We ran SevenNet-l3i5 (machine-learned potential) on Rh8Cu (I4/mmm) and found that its cell volume is 252.4 Å³ and its number of formula units Z is 2. We ran r2SCAN on delafossite AgO2Rh (No. 166) and found that its unit-cell volume (hexagonal axes, 12 atoms) is 153.0 Å³. When ferroelectric lithium metatantalate is calculated with PBEsol, the unit-cell volume (hexagonal axes, Z = 6) is 315.8 Å³. When GaZr (No. 62) is calculated with PBEsol, the conventional cell volume (8 atoms) is 150.7 Å³ and the volume per atom is 18.84 Å³. When In4PAs3 (Cm) is calculated with r2SCAN, the unit cell volume is 888.8 Å³ and the number of formula units Z is 4. When CoNbTi4 (No. 123) is calculated with HSEsol (remark: doubtful), the unit cell volume (6 atoms) is 94.19 Å³ and the volume per atom is 15.70 Å³. We ran PET-OMat-S (machine-learned potential) on AlBIn2P2Sb2 (No. 1) and found that its cell volume is 195.3 Å³ and its number of formula units Z is 1. When AcCaTl2 (No. 225) is calculated with r2SCAN, the unit cell volume is 517.4 Å³ and the number of formula units Z is 4. When Ga5In3N8 (No. 156) is calculated with PBEsol, the unit cell volume (16 atoms) is 205.9 Å³ and the volume per atom is 12.87 Å³. When BrInLa2Se4 (No. 12) is calculated with r2SCAN+rVV10, the volume of the unit cell is 426.9 Å³ and the number of formula units Z is 2. When CdMn3O4 (No. 166) is calculated with r2SCAN+U, the cell volume (hexagonal axes, Z = 3) is 275.5 Å³. When Cd2MgO6Zn3 (No. 146) is calculated with PBEsol, the conventional cell volume (hexagonal axes) is 471.6 Å³ and the number of atoms in the cell is 36. When BrCNa2 (No. 71) is calculated with r2SCAN, the unit-cell volume is 367.2 Å³ and the number of atoms in the cell is 16. When CuF8Ni (No. 44) is calculated with r2SCAN, the unit cell volume (Z = 2) is 218.2 Å³. When B2Ga4N3P3 (No. 156) is calculated with rev-vdW-DF2, the unit-cell volume is 161.8 Å³ and the number of atoms in the cell is 12. We ran MACE-MPA-0 (machine-learned potential) on CoLu2O6Zr (No. 225) and found that its unit cell volume is 480.2 Å³, its number of formula units Z is 4 and its volume per atom is 12.00 Å³. When Ir2Pt2Rh3 (No. 12) is calculated with PET-OMAD-S (machine-learned potential), the cell volume is 196.6 Å³ and the number of atoms in the cell is 14. We ran r2SCAN+SOC on CSiV2 (No. 31) and found that its unit cell volume is 92.22 Å³, its number of formula units Z is 2 and its volume per atom is 11.53 Å³. We ran r2SCAN+rVV10 on Eu5Rh2 (No. 15) and found that its unit-cell volume (Z = 4) is 800.5 Å³ and its volume per atom is 28.59 Å³. When Pb3SeSnTe3 (No. 160) is calculated with LDA, the cell volume V (hexagonal axes, Z = 3) is 728.4 Å³ and the volume per atom is 30.35 Å³. When CsICl2 (P63/mmc) is calculated with PET-OMAD-S (machine-learned potential), the volume of the unit cell (8 atoms) is 407.4 Å³. When rock-salt cadmium monoxide is calculated with PET-OMAD-S (machine-learned potential), the volume of the conventional unit cell (Z = 4) is 103.7 Å³. When B4CsS18Sc12Zr8 (No. 25) is calculated with r2SCAN+rVV10, the cell volume V is 806.7 Å³ and the number of atoms in the cell is 43. We ran r2SCAN on Cr4NNb (No. 129) and found that its unit cell volume (12 atoms) is 147.4 Å³. When AlC2Nb2Ti (No. 194) is calculated with r2SCAN, the volume of the conventional unit cell is 156.7 Å³, the number of formula units Z is 2 and the volume per atom is 13.06 Å³. We ran PBEsol on FeCo3Ni2 (P3m1) and found that its cell volume (Z = 2) is 125.4 Å³ and its volume per atom is 10.45 Å³. We ran PBEsol on AuCdCuSiTe4 (No. 82) and found that its cell volume is 458.2 Å³ and its number of formula units Z is 2. When CaGeNi (No. 129) is calculated with r2SCAN, the unit-cell volume (Z = 2) is 114.4 Å³. When Rh2SnY (No. 139) is calculated with r2SCAN+D3(BJ), the cell volume V is 141.7 Å³ and the number of formula units Z is 2. We ran r2SCAN on CuGe2Mg2Pd (No. 72) and found that its unit cell volume (24 atoms) is 409.2 Å³ and its volume per atom is 17.05 Å³. We ran r2SCAN+rVV10 on Cu2HfGa (Fm-3m) and found that its unit cell volume is 229.0 Å³ and its number of atoms in the cell is 16. We ran LDA on BeLiP (No. 166) and found that its unit-cell volume (hexagonal axes, 18 atoms) is 231.1 Å³.